We ran DFT-r2SCAN on MgZn2-type HoRe₂ and found that its σ_abs/V for a small spherical nanoparticle in water at λ = 400–700 nm is 13 μm²/μm³ and its σ_abs/V for a small spherical nanoparticle in water at λ = 700–1350 nm is 3.3 μm²/μm³. When RuCuAl₂ (space group P4/mmm, #123) is calculated with DFT-r2SCAN, the σ_abs/V for a small spherical nanoparticle in water at λ = 400–700 nm is 19 μm²/μm³ and the σ_abs/V for a small spherical nanoparticle in water at λ = 700–1350 nm is 7.7 μm²/μm³. We ran DFT-r2SCAN on YV2Si2 (space group I4/mmm) and found that its σ_abs/V for a small spherical nanoparticle in water at λ = 400–700 nm is 15 μm²/μm³ and its σ_abs/V for a small spherical nanoparticle in water at λ = 700–1350 nm is 4.1 μm²/μm³. When Ni20Zn3B6 (space group Fm-3m) is calculated with DFT-r2SCAN, the σ_abs/V for a small spherical nanoparticle in water at λ = 400–700 nm is 20 μm²/μm³ and the σ_abs/V for a small spherical nanoparticle in water at λ = 700–1350 nm is 4.1 μm²/μm³. When La₆Ag₂Zn (space group P3̄m1, #164) is calculated with DFT-r2SCAN, the σ_abs/V for a small spherical nanoparticle in water at λ = 400–700 nm is 21 μm²/μm³ and the σ_abs/V for a small spherical nanoparticle in water at λ = 700–1350 nm is 4.7 μm²/μm³. We ran DFT-r2SCAN on Sc₂Rh₅GeSi₂ (space group P4/mbm, #127) and found that its σ_abs/V for a small spherical nanoparticle in water at λ = 400–700 nm is 14 μm²/μm³ and its σ_abs/V for a small spherical nanoparticle in water at λ = 700–1350 nm is 4.8 μm²/μm³. We ran DFT-r2SCAN on BaMg₂GaGe (space group I4mm, #107) and found that its σ_abs/V for a small spherical nanoparticle in water at λ = 400–700 nm is 16 μm²/μm³ and its σ_abs/V for a small spherical nanoparticle in water at λ = 700–1350 nm is 6.1 μm²/μm³. We ran DFT-r2SCAN on MgPd (space group P4/mmm, #123) and found that its σ_abs/V for a small spherical nanoparticle in water at λ = 400–700 nm is 31 μm²/μm³ and its σ_abs/V for a small spherical nanoparticle in water at λ = 700–1350 nm is 3.1 μm²/μm³. We ran DFT-r2SCAN on LaNiCuZn₂ (space group Imm2, #44) and found that its σ_abs/V for a small spherical nanoparticle in water at λ = 400–700 nm is 19 μm²/μm³ and its σ_abs/V for a small spherical nanoparticle in water at λ = 700–1350 nm is 3.9 μm²/μm³. When Y₂Ni₃Cu (space group P6₃/mmc, #194) is calculated with DFT-r2SCAN, the σ_abs/V for a small spherical nanoparticle in water at λ = 400–700 nm is 15 μm²/μm³ and the σ_abs/V for a small spherical nanoparticle in water at λ = 700–1350 nm is 4.2 μm²/μm³. We ran DFT-r2SCAN on Sc₂RhIrAl₄ (space group Amm2, #38) and found that its σ_abs/V for a small spherical nanoparticle in water at λ = 400–700 nm is 19 μm²/μm³ and its σ_abs/V for a small spherical nanoparticle in water at λ = 700–1350 nm is 5.4 μm²/μm³. When CaPdZn₄ (space group F4̄3m, #216) is calculated with DFT-r2SCAN, the σ_abs/V for a small spherical nanoparticle in water at λ = 400–700 nm is 14 μm²/μm³ and the σ_abs/V for a small spherical nanoparticle in water at λ = 700–1350 nm is 1.7 μm²/μm³.